First-principles data

Q: What does DFT-r2SCAN give for Co2CuGe2 [Pmma, No. 51]?
A: The ratio of the second-largest to the largest principal plasma energy is 0.64, the flat-surface absorptance averaged over the solar spectrum is 47 %, the luminous transmittance in daylight (10 nm film) is 34 %, the −ε_1/ε_2 at 633 nm is 0.00, the R at 633 nm is 45 % and the polarization-dependent reflectance difference (633 nm) is 5 points.